## tetragonal RbCs2OCl (P4/mbm)
mBJ results
median optical transition energy: 12.88 eV

## monoclinic BaIrAs2 (barium iridium arsenide) (P2_1/m)
r2SCAN results
bulk modulus B_0: 73 GPa

## monoclinic SnRuSe (tin ruthenium selenide) (P2_1/c)
HSE06 results
calculated VBM–CBM gap: 0.00 eV

## monoclinic La5YTe6 (lanthanum yttrium telluride) (C2/m)
r2SCAN+rVV10 results
V_zz at the Y nucleus: 0.55 ×10²¹ V/m²
asymmetry parameter of the electric field gradient at Y: 0.15

## orthorhombic Ag-Zn-Ga compound AgZn2Ga (Imm2)
r2SCAN results
V_zz at the Ga nucleus: 2.11 ×10²¹ V/m²
asymmetry parameter of the electric field gradient at Ga: 0.54
magnitude of the Ga quadrupole coupling constant: 8.74 MHz
highest zero-field quadrupole resonance frequency of the Ga nuclei: 4.57 MHz

## Ba2VO(PO4)2 (C2/c)
r2SCAN+U results
E_form: -2.99 eV/atom

## orthorhombic NaPd3Ge2 (sodium palladium germanide) (Imma)
r2SCAN results
unit-cell parameter a: 7.295 Å
lattice parameter b: 9.993 Å
unit-cell edge length c: 5.808 Å

## tetragonal PrPt2B2C (I4/mmm)
r2SCAN results
bulk modulus B_0: 207 GPa

## orthorhombic Mg-Mn-Rh compound Mg2MnRh3 (Cmmm)
r2SCAN results
modulus of rigidity: 75.9 GPa
Young modulus: 193 GPa
Poisson ratio: 0.27
calculated density: 7.93 g/cm³
bulk modulus under hydrostatic loading: 141 GPa
universal anisotropy index (5G_V/G_R + K_V/K_R − 6): 0.32

## KBiP2S7 (P21/c)
r2SCAN+rVV10 results
K 3p electron count per atom (filled states): 6.0
band center ε_3p − E_VBM of occupied K states: -12.71 eV
Bi 6s electron count per atom (filled states): 2.0
band center ε_6s − E_VBM of occupied Bi states: -9.53 eV
Bi 6p electron count per atom (filled states): 2.1
P 3p electron count per atom (filled states): 2.8

## triclinic (H3O)PF6 (P-1)
r2SCAN+rVV10 shifted to the HSE06 gap results
direct-transition absorption onset at α = 1 × 10⁴ cm⁻¹: 10.55 eV
calculated absorption threshold measured from the band-gap energy: 0.74 eV
direct-transition absorption onset at α = 10 × 10⁴ cm⁻¹: 11.07 eV
direct absorption coefficient at 589 nm: 0.00 per μm
η_max of an ideal 0.5 μm thick solar cell (direct transitions only): 0.0 %

## hexagonal Y3MgAlS7 (yttrium magnesium aluminum sulfide) (P6_3), temperature: 300 K
r2SCAN results
median MFP of heat-carrying phonons: 34 nm
v_median of heat-carrying phonons: 2.9 km/s
median lifetime of heat-carrying phonons: 9.3 ps

## monoclinic Al5PSb4 (Cm), substitutional germanium on the phosphorus site, 1 out of 5
HSE06 results
calculated widest band gap in the vicinity of the Fermi level: 1.408 eV
calculated E_LUMO − E_HOMO: 0.000 eV

## rhombohedral Al7P4Sb3 (R3)
HSE06 results
unit-cell parameter a: 10.77 Å
unit-cell edge length c: 9.975 Å
calculated density: 3.374 g/cm³
average nearest-neighbor distance ⟨d_NN⟩: 2.437 Å
minimum first-shell coordination distance d_min of Sb: 2.624 Å
distance from antimony to the furthest atom in its first coordination sphere: 2.653 Å

## Ti(10-10) [P6_3/mmc]/CdTe(110) [F-43m] contact
r2SCAN+rVV10 with HSE06 band edges results
remark: this method failed a lab check: a barrier's change between two metals on one substrate
electron Schottky barrier: -0.129 eV
hole Schottky barrier: 1.42 eV
expt.: Ti on CdTe: Schottky barrier for holes 1.15 eV

## Y3Rh7As4 (C2/m)
r2SCAN results
stiffness matrix element C46: 6.3 GPa

## orthorhombic copper selenophosphate (Cu3PSe4) (Pmn2_1)
r2SCAN results
average atomic basin volume of copper from Bader analysis: 14.9 Å³
average atomic basin volume of phosphorus from Bader analysis: 16.2 Å³
average atomic basin volume of selenium from Bader analysis: 25.6 Å³

## weberite-type Gd3NbO7 (C222_1), +1.5% shear, axes [010] and [100]
TM results
maximum site-projected spin moment: 6.749 μ_B

## monoclinic GaAl(PO4)2 (C2)
HSE06 results
calculated VBM–CBM gap: 6.98 eV

## monoclinic Pd-Au-Al compound Pd4Au3Al2 (C2/m)
r2SCAN results
average interband dielectric loss factor ε″ over the 800–2500 nm band: 29

## orthorhombic CuHg2GaSe4 (copper mercury gallium selenide) (Aem2)
PBEsol+U results
remark: doubtful: it includes the strain energy of another functional's geometry
energy relative to the I-4 ordering: 6.281 meV atom⁻¹

## Ti3VC3 (Cmcm), (010) surface, ending in Ti over Ti2C3
r2SCAN results
mean in-plane tensile surface stress: 3.0 N/m

## V5SiB2 T2 phase, (110) surface plane, 2 V termination above V2Si2
r2SCAN results
WF: 4.13 eV

## half-Heusler ScAuSn (F-43m), self-trapped electron
r2SCAN results
remark: no self-trapped carrier was found
energy gain of the trapped state over the delocalized state: 0.00 eV